Calculated properties

Ca3Ru2O7 in Cmc21 by PBEsol+DMFT at 600 K, paramagnetic → DMFT mass renormalization 3.51, DMFT Sommerfeld coefficient C<sub>el</sub>/T per formula unit 116.2 mJ/(mol K²), largest instantaneous local magnetic moment along one axis from DMFT 1.96 μB, maximum persistent local magnetic moment along one axis in the paramagnetic state (DMFT) 1.46 μB, band gap of the paramagnetic state from DMFT 0.0 eV